Calculations on a Tl(0001) contact to single-layer WSi2N4 with r2SCAN+rVV10 with HSE06 band edges (remark: this method failed a lab check: a barrier's change between two contacts, against spectra) yield an n-SBH of 0.407 eV and a p-SBH of 2.287 eV.

With r2SCAN with HSE06 band edges, we obtain for GaN(0001) with a LuSi overlayer (remark: this method failed its lab check) an n-SBH of 0.58 eV and a p-SBH of 2.57 eV.

With r2SCAN+rVV10 with HSE06 band edges, we obtain for Os(0001) on HfO2(−111) (baddeleyite structure) an n-SBH of 2.18 eV.

With r2SCAN+rVV10 with HSE06 band edges, we obtain for monolayer PdS2 on CoSi2(110) (remark: the sheet didn't stay whole; this method failed a lab check: a barrier's change between two contacts, against spectra) an n-SBH of 0.854 eV and a p-SBH of 1.383 eV.